| formula | method | remark | result |
|---|---|---|---|
| hexagonal NbN (10-10)/CsPbCl3 (100) interface | r2SCAN+rVV10 | this method failed a lab check: work of separation | W_sep 0.433 J m⁻² |
| NaCl (110)/Sb2Se3 (101) interface, lattice match 3 | r2SCAN+rVV10 | - | W_sep 0.201 J m⁻²; minimum distance across the interface d_min 3.18 Å; interface dipole -0.0153 eV |
| Im-3m W(110) on Cmcm InVO4(001) | r2SCAN+rVV10 | this method failed a lab check: work of separation | W_sep 2.10 J m⁻² |
| Ru (0001)/CoSi (001) interface | r2SCAN+rVV10 | this method failed its lab check | W_sep 4.35 J m⁻²; interfacial work of adhesion (bounded above by 2γ of the metal) 4.35 J m⁻²; equilibrium contact angle 70 degrees |
| TiN (100)/ZrNi3 (10-10) interface | r2SCAN+rVV10 | - | W_sep 2.57 J m⁻²; minimum distance across the interface d_min 1.92 Å; contact potential difference -2.08 eV |
| P63/mmc PdTe(10-10) on P63/mmc InGaO3(11-20) | r2SCAN+rVV10 | this method failed a lab check: work of separation | W_sep 0.51 J m⁻² |
| TiAl (101)/TiAl-ended Ti3AlC (001) interface | r2SCAN+rVV10 | - | W_sep 2.97 J m⁻²; interfacial work of adhesion (bounded above by 2γ of the metal) 2.97 J m⁻²; equilibrium contact angle 63.1 degrees; vertical distance across the interface 2.30 Å |
| InSb (110)/cubic GaN (110) interface | r2SCAN+rVV10 | - | W_sep 0.937 J m⁻²; minimum distance across the interface d_min 2.28 Å; interface dipole -0.330 eV |
| trigonal La2O3 (0001)/Au2O3 (010) interface | r2SCAN+rVV10 | - | W_sep 2.29 J m⁻²; minimum distance across the interface d_min 1.96 Å; interface dipole -1.65 eV |
| KLuS2 (10-14)/SrTiO3 (110) interface | r2SCAN+rVV10 | - | W_sep 0.798 J m⁻²; minimum distance across the interface d_min 2.16 Å; interface dipole 0.141 eV |
| Ba (110)/MoC (10−10) interface | r2SCAN+rVV10 | - | W_sep 2.45 J m⁻²; interfacial work of adhesion (bounded above by 2γ of the metal) 0.80 J m⁻²; equilibrium contact angle 0 degrees; vertical distance across the interface 2.32 Å |
| Hf2Si (211)/PtCoO2 (01-12) interface | r2SCAN+rVV10 | - | W_sep 3.86 J m⁻²; minimum distance across the interface d_min 1.99 Å; contact potential difference -0.75 eV |
| I4/mmm Y2BiO2(001) on R-3m MgB9N(0001) | r2SCAN+rVV10 | this method failed a lab check: work of separation | W_sep 1.93 J m⁻² |
| CuAu (101)/TiSi (210) interface | r2SCAN+rVV10 | - | W_sep 2.59 J m⁻²; interfacial work of adhesion (bounded above by 2γ of the metal) 2.59 J m⁻²; equilibrium contact angle 33 degrees; vertical distance across the interface 1.80 Å |
| MgO (100)/AgAlS2 (101) interface | r2SCAN+rVV10 | - | W_sep 0.92 J m⁻²; minimum distance across the interface d_min 1.83 Å; interface dipole -2.96 eV |
| Dy2O3 (110)/GeAsSe (001) interface | r2SCAN+rVV10 | - | W_sep 0.421 J m⁻²; minimum distance across the interface d_min 2.81 Å; interface dipole -0.471 eV |
| WP2 (010)/Hf (10-10) interface | r2SCAN+rVV10 | - | W_sep 5.04 J m⁻²; minimum distance across the interface d_min 2.59 Å; contact potential difference 1.06 eV |
| BeSe (110)/TiO2 (101) [I41/amd] interface | r2SCAN+rVV10 | - | W_sep 1.29 J m⁻²; minimum distance across the interface d_min 1.59 Å; interface dipole 0.727 eV |
| Pnma Sb2S3(100) on P-4m2 InGaSb2(100) [zincblende (110)] | r2SCAN+rVV10 | - | W_sep 0.238 J m⁻²; minimum distance across the interface d_min 2.79 Å; interface dipole -0.119 eV |
| Cs2S (100)/ZnO (11-20) interface | r2SCAN+rVV10 | - | W_sep 0.660 J m⁻²; minimum distance across the interface d_min 2.19 Å; interface dipole -2.27 eV |
| BaHfN2 (001)/Ge (110) interface, lattice match 3 | r2SCAN+rVV10 | - | W_sep 0.921 J m⁻²; minimum distance across the interface d_min 1.83 Å; interface dipole -2.67 eV |
| HfB12 (111)/Ti2C (111) interface | r2SCAN+rVV10 | - | W_sep 8.47 J m⁻²; minimum distance across the interface d_min 2.31 Å |
| R-3m Cs2O(0001) on R-3m Ba2NF(0001) | r2SCAN+rVV10 | - | W_sep 0.288 J m⁻²; minimum distance across the interface d_min 3.43 Å; interface dipole -0.361 eV |
| Cd (0001)/Ti-ended Ti5Si3 (10−11) interface | r2SCAN+rVV10 | - | W_sep 2.09 J m⁻²; interfacial work of adhesion (bounded above by 2γ of the metal) 0.92 J m⁻²; equilibrium contact angle 0 degrees; vertical distance across the interface 1.83 Å |
| Pnma CaH2(001) on Fd-3m Ge(111) | r2SCAN+rVV10 | - | W_sep 1.22 J m⁻²; minimum distance across the interface d_min 1.62 Å; interface dipole -1.54 eV |
| cubic ZrO2 (110)/RhF3 (10-14) interface | r2SCAN+rVV10 | - | W_sep 3.17 J m⁻²; minimum distance across the interface d_min 2.02 Å; interface dipole -2.83 eV |
| Fe (100)/CuS2 (100) interface | r2SCAN+rVV10 | - | W_sep 3.09 J m⁻²; minimum distance across the interface d_min 2.29 Å; contact potential difference -1.47 eV |
| Dy (10-10)/CaS (100) interface | r2SCAN+rVV10 | this method failed a lab check: work of separation | W_sep 0.871 J m⁻² |
| P-6m2 MoC(11-20) on I-42m Zr3GeO8(101) | r2SCAN+rVV10 | this method failed a lab check: work of separation | W_sep 2.13 J m⁻² |
| P3121 GaPO4(0001) on R-3m KPrTe2(0001) | r2SCAN+rVV10 | - | W_sep 1.25 J m⁻²; minimum distance across the interface d_min 2.46 Å; interface dipole 5.88 eV |
| CoSi (100)/BaAg5 (10-10) interface | r2SCAN+rVV10 | - | W_sep 1.90 J m⁻²; minimum distance across the interface d_min 2.47 Å; contact potential difference 0.42 eV |
| WSe2 (0001)/BeTe (110) interface | r2SCAN+rVV10 | - | W_sep 0.22 J m⁻²; minimum distance across the interface d_min 3.66 Å; interface dipole 0.08 eV |